Calculated properties

Q: What does r²SCAN give for Sc₂W₂Si₂C in #12?
A: The nearest neighbours (W–C) is 1.98 Å, the nearest neighbours (Si–Si) is 2.37 Å and the nearest neighbours (Sc–C) is 2.45 Å.

Q: What does r²SCAN give for ottemannite Sn₂S₃ (temperature: 600, carriers: holes, doping: 19)?
A: The mobility of holes at 600 K by AMSET along the second-best axis is 8 cm²/(V s), the share of polar phonons in the pure crystal's scattering of holes at 600 K is 90 %, the rate at which polar phonons scatter holes in the pure crystal at 600 K is 280.6 per ps, the mobility with 10¹⁹ holes per cm³ at 600 K by AMSET is 6 cm²/(V s), the conductivity with 10¹⁹ holes per cm³ at 600 K by AMSET is 10 S/cm and the peak power factor with holes at 600 K by AMSET along the best axis is 9.2 μW/(cm K²).

Task: estimate the r²SCAN result for Er₃CuGeS₇ in #173.
Answer: hole mass (in the ab plane) 0.91 m_e and hole mass (along c) 2.9 m_e

Task: estimate the HSE06+BSE result for Sr₂HfO₃F₂ in #129.
Answer: binding energy of the lowest direct exciton 0.806 eV and refractive index at 589 nm with excitons 1.785